With r2SCAN meta-GGA, we obtain for K5Na7O6 [C2] a cell volume (Z = 2) of 614.5 Å³ and a volume per atom of 17.07 Å³.